MnP-type VAs (gap: HSE06, wavelength: 365, period: 100, width: 30, height: 150) was studied in PBEsol, with independent particles, where its n (film, λ = 365 nm) equals 3.33 and its film k at 365 nm equals 2.16.
Sc4NbV3Ir8Sb8 (P-4, #81) (gap: HSE06, wavelength: 365, period: 100, width: 30, height: 100) was studied in r2SCAN with the gap of HSE06, with independent particles, where its n (film, λ = 365 nm) equals 3.95 and its film k at 365 nm equals 2.38.